Simulation summary

PBEsol+DMFT predicts that Mn$_3$FeCo$_4$ (I4/mmm, tetragonal) has a Sommerfeld coefficient γ of 84.88 mJ/(mol K²).
r²SCAN predicts that MnPdCu$_{14}$ (Amm2, orthorhombic) has an E_above_hull of 46 meV atom⁻¹, a cohesive energy per atom of 3.89 eV per atom, a density of states at the Fermi level of 0.28 per eV per atom, an unenhanced Sommerfeld coefficient γ of 10.6 mJ/(mol K²) and a theoretical density of 9.15 g/cc.
r²SCAN gives ZrFeCoSn (F$\bar{4}$3m, cubic) an E_above_hull of 169 meV atom⁻¹, a cohesive energy per atom of 4.82 eV per atom, a density of states at the Fermi level of 0.34 per eV per atom, an unenhanced Sommerfeld coefficient γ of 3.20 mJ/(mol K²), a theoretical density of 8.63 g/cc and a ΔH$_f$ (incl. SOC) of -0.238 eV per atom.
PBEsol+DMFT gives TiVAs (P-62m) a Sommerfeld coefficient γ of 20.244 mJ/(mol K²).
PBEsol+DMFT predicts that NbV$_2$Si (Ama2, orthorhombic) has a Sommerfeld coefficient γ of 16.852 mJ/(mol K²).
r²SCAN, harmonic gives Rh$_4$Zn$_3$Sn (P4/mmm, tetragonal) a r2SCAN phonon entropy S$_{ph}$(298 K) of 261.6 J/(mol K), a highest Γ-point phonon frequency without LO-TO splitting (r2SCAN) of 247 cm^-1, a largest imaginary phonon frequency (r2SCAN, given as negative, 0 if none) of 0 cm^-1, a r2SCAN wavenumber of the lowest Γ-point optical phonon (negative when imaginary) of 96 cm^-1, an average phonon frequency ⟨ω⟩ calculated with r2SCAN of 165 cm^-1 and a ZPVE (r²SCAN) of 30.6 meV atom⁻¹.
r²SCAN predicts that Sc$_3$Mg$_2$In (P4/mmm, tetragonal) has an E_above_hull of 32 meV atom⁻¹, a cohesive energy per atom of 3.21 eV per atom, a density of states at the Fermi level of 0.82 per eV per atom, an unenhanced Sommerfeld coefficient γ of 11.64 mJ/(mol K²) and a theoretical density of 3.61 g/cc.
r²SCAN gives double perovskite Cs$_2$NaScF$_6$ a vibrational entropy at 50 K of 35 J/(mol K), a vibrational entropy at 100 K of 106 J/(mol K), a vibrational entropy at 200 K of 226 J/(mol K), a vibrational entropy at 298 K of 312 J/(mol K), a vibrational entropy at 600 K of 476 J/(mol K) and a vibrational entropy at 1000 K of 601 J/(mol K).